formula & case & method & remark & result \\
\hline
a-In$_{0.4}$O$_{0.6}$ & vacancy on the indium site & hybrid DFT (HSE06) & this method failed its lab check; a learned potential made the glass & standard deviation of the (-2/-3) trap level above E$_{V}$ among sites 0.14 eV; standard deviation of the (-1/-3) trap level above E$_{V}$ among sites 0.13 eV \\
amorphous GeO2 & Re on Ge's site & hybrid DFT (HSE06) & this method failed its lab check; a learned potential made the glass & standard deviation of the (+2/+1) trap level above E$_{V}$ among sites 0.26 eV; standard deviation of the (+1/0) trap level above E$_{V}$ among sites 0.26 eV; standard deviation of the (0/-1) trap level above E$_{V}$ among sites 0.37 eV \\